Computed values

compound & space group & method & remark & formation energy [eV per atom] & observed \\
\hline
beryllium nickel oxide (Be$_{4}$NiO$_{3}$) & P-4m2 & r²SCAN & - & -2.27 & - \\
cesium plutonyl chloride & C2/m & r²SCAN+rVV10 & - & -2.38 & - \\
barium zinc silicide (Ba$_{2}$ZnSi) & Amm2 & PBEsol+D3(BJ) & doubtful: it includes the strain energy of another functional's geometry & -0.26 & - \\
TaNbN2 & Fmmm & MS0 & - & -0.65 & - \\
rubidium strontium calcium chloride (Rb$_{2}$SrCaCl$_{6}$) & P2$_{1}$/c & r²SCAN+rVV10 & - & -2.65 & - \\
CaZnIn intermetallic & P6$_{3}$/mmc & r²SCAN & - & -0.45 & - \\
La$_{2}$Ni$_{3}$AgSn$_{4}$ intermetallic & P-4m2 & r²SCAN & - & -0.54 & - \\
gadolinium uranium nitride (Gd$_{2}$UN$_{4}$) & Pbam & r²SCAN & - & -1.76 & - \\
Th$_{6}$Cd$_{23}$ intermetallic & Fm-3m & r²SCAN & - & -0.16 & - \\
Ag$_{2}$Zn$_{4}$AlGaSe$_{8}$ & Amm2 & PET-MAD-S 1.6 (machine-learned potential) & - & -0.75 & - \\
Sn$_{5}$Ge$_{6}$C & P3m1 & MS-PBEl & - & 0.37 & - \\
cesium nickel oxide (Cs$_{3}$NiO$_{3}$) & P-1 & r²SCAN+U & - & -1.27 & - \\
PbSrBiSbO$_{6}$ & F-43m & HSE & - & -1.56 & - \\
InGa$_{5}$P$_{5}$Sb & P3m1 & HSE & - & -0.37 & - \\
Sr-åkermanite (strontium magnesium disilicate) & P-42$_{1}$m & HSEsol & - & -3.18 & formation enthalpy = -921.74 kcal/mol (298 K) \\
CdHg2ZnTe4 & R3m & TM & doubtful: it includes the strain energy of another functional's geometry & -0.18 & - \\
calcium titanium silicate & C2/c & HSE06+D3 & - & -3.25 & CaTiSiO5 (sphene): formation enthalpy = -621.95 kcal/mol (298 K) \\
erbium bismuth tungsten oxide (ErBiW$_{2}$O$_{9}$) & Pnma & HSE06+D3 & - & -2.31 & - \\
CsNa2VSe4 & I-42m & AM05 & - & -1.01 & - \\
CrCmOS$_{2}$ & C2/m & r²SCAN & - & -2.17 & - \\
ZrIrGa$_{5}$ intermetallic & P4/mmm & PET-OMat-S (machine-learned potential) & - & -0.48 & - \\
palladium copper boride (Pd$_{6}$Cu$_{2}$B) & Fm-3m & r²SCAN & - & -0.15 & - \\
Co$_{3}$Pt$_{4}$Cu intermetallic & P4/mmm & r²SCAN & - & -0.17 & - \\
Tl4Ge7S3 & P-3m1 & r²SCAN+rVV10 & - & -0.21 & - \\
Ba$_{4}$PtAg intermetallic & C2/m & PET-OMat-S (machine-learned potential) & - & -0.39 & - \\
lanthanum titanium silicide (LaTiSi$_{3}$) & P6$_{3}$/mmc & LDA & - & -0.75 & - \\
CaRu2B2 & I4/mmm & r²SCAN & - & -0.42 & - \\
AsOFCl$_{2}$ & P2$_{1}$/c & rev-vdW-DF2 & - & -1.06 & - \\
Cs2LaNp3O12 & C2/m & r²SCAN+U & - & -2.87 & - \\
osmium niobium oxide (OsNbO$_{4}$) & Pca2$_{1}$ & r²SCAN & - & -2.01 & - \\
LTB & I4$_{1}$cd & MS2 & - & -2.47 & formation enthalpy = -803.6 kcal/mol (polycrystal, 298 K, solution calorimetry) \\
HfGe(BO$_{3}$)$_{2}$ & R-3 & r²SCAN & - & -2.56 & - \\